DFT results

1. Ba2AsBr (R-3m): DFT-HSE06 volumetric mass density 4.572 g cm⁻³, mean nearest-neighbor separation 3.320 Å, lattice constant a 4.775 Å, average distance from the As site to its 6 nearest neighbors 3.242 Å
2. Zr5Zn4Al (P4/mmm): DFT-r2SCAN volume-normalised absorption cross-section of a small spherical particle in water over 400–700 nm 13 μm²/μm³, volume-normalised absorption cross-section of a small spherical particle in water over 700–1350 nm 4.4 μm²/μm³
3. silicon oxynitride glass (N/(N+O) = 0.25): r2SCAN+rVV10 (remark: a learned potential made the glass; the cells have voids) harmonic cV at 500 K 0.966 J/g·K, harmonic cV at 600 K 1.03 J/g·K
4. GaAlN2 (Pna2_1): G₀W₀@r2SCAN (with r2SCAN's spin-orbit coupling added) smallest direct bandgap in single-shot GW (G₀W₀) with spin–orbit effects 4.94 eV, calculated Eg,dir − Eg (G0W0+SOC) 0.00 eV
5. CuCoHfS4 (Imma): DFT-r2SCAN shortest Cu–S distance 2.27 Å, shortest Co–S distance 2.34 Å, shortest Hf–S distance 2.51 Å
6. Sr2Ag3In (Cm): DFT-r2SCAN elastic stiffness constant C46 5.0 GPa
7. Ca3RuIn3Sn2 (P-62m): DFT-r2SCAN electronic DOS at the Fermi energy 0.64 per eV per atom
8. PbMnGe2Cl8 (P-1): r2SCAN+U+rVV10 mean atomic volume 26.9 A^3/atom